Calculated properties

Formula; Symmetry; Method; Result
tetragonal SnPbAl2Rb2; P4mm; PBEsol; "unit cell volume 192.5 Å³; number of formula units Z 1; volume per atom 32.09 Å³"
ZnO; P42/mnm; LDA+U; "unit cell volume 89.74 Å³; number of atoms in the cell 8; volume per atom 11.22 Å³"
orthorhombic TiO5S; Pnma; r2SCAN; "unit cell volume 340.2 Å³; number of formula units Z 4; volume per atom 12.15 Å³"
monoclinic PdZr2Si2; C2/m; SOGGA; "unit cell volume 332.3 Å³; number of formula units Z 4; volume per atom 16.62 Å³"
Th2Pt3CuAl4; P-4m2; r2SCAN; unit cell volume (10 atoms) 188.2 Å³
tetragonal ZnPd2Co; P4mm; PBEsol; "unit cell volume 52.60 Å³; number of formula units Z 1; volume per atom 13.15 Å³"
Bi2OS2; P4/nmm; PBE+D3; "unit cell volume 223.2 Å³; number of formula units Z 2; volume per atom 22.32 Å³"
orthorhombic ZnDyCsTe3; Cmcm; r²SCAN+rVV10; "unit cell volume 850.1 Å³; number of atoms in the cell 24"